monoclinic V(BF4)F (C2/c) | r2SCAN+U | gap slope with pressure 5.4 meV/GPa | theoretical gap slope with log volume -0.12 eV | theoretical least direct gap slope with log volume -0.21 eV | log moment slope with log volume 0.00 | hydrostatic bulk modulus 21.4 GPa
monoclinic K4Ti4OI12 (Cm) | r2SCAN+U+rVV10 | gap slope with pressure -3.6 meV/GPa | theoretical gap slope with log volume 0.06 eV | theoretical least direct gap slope with log volume -0.05 eV | log moment slope with log volume 0.10 | hydrostatic bulk modulus 16.7 GPa
orthorhombic RbAuTe (Pmma) | r2SCAN+rVV10 | gap slope with pressure -94.5 meV/GPa | theoretical gap slope with log volume 1.75 eV | theoretical least direct gap slope with log volume 1.75 eV | hydrostatic bulk modulus 18.6 GPa
β-calcium tetraborate | r²SCAN | gap slope with pressure 32.2 meV/GPa | theoretical gap slope with log volume -4.62 eV | theoretical least direct gap slope with log volume -3.90 eV | hydrostatic bulk modulus 144 GPa
orthorhombic Ta3O7F (Cmmm) | r²SCAN | gap slope with pressure 9.7 meV/GPa | theoretical gap slope with log volume -2.46 eV | theoretical least direct gap slope with log volume -3.28 eV | hydrostatic bulk modulus 255 GPa
monoclinic Na2CrCl4 (P21/c) | r2SCAN+U | gap slope with pressure -85.5 meV/GPa | theoretical gap slope with log volume 2.26 eV | theoretical least direct gap slope with log volume 2.26 eV | log moment slope with log volume 0.07 | hydrostatic bulk modulus 26.5 GPa
orthorhombic cesium tetrabromoaluminate (Pnma) | r2SCAN+rVV10 | gap slope with pressure 94.9 meV/GPa | theoretical gap slope with log volume -1.17 eV | theoretical least direct gap slope with log volume -1.17 eV | hydrostatic bulk modulus 12.3 GPa
orthorhombic ordered Sr0.5Ca1.5Ge (Pmc21) | r²SCAN | gap slope with pressure -26.9 meV/GPa | theoretical gap slope with log volume 1.00 eV | theoretical least direct gap slope with log volume 1.00 eV | hydrostatic bulk modulus 37.1 GPa